r2SCAN+rVV10 gives BiSrLi (space group F$\bar{4}$3m, cubic) a net magnetic moment μ of 0.00 μ_B/atom.
PBEsol predicts that tetragonal YC$_2$ ([001]–[100] shear strain: +1.5%) has a mean nearest-neighbor separation of 1.675 Å, a shortest Y–neighbor distance in the first coordination shell of 2.425 Å and a longest Y–neighbour distance in the first coordination sphere of 2.653 Å.
r2SCAN, of the electrons alone, at long wavelengths predicts that ZnNaP (space group P4/nmm, tetragonal) has a birefringence Δn of 0.450 and a real part of the refractive index of 2.798.
r2SCAN gives In$_3$Ag (space group P$\bar{3}$m1, trigonal) an E$_{form}$ of 0.04 eV per atom.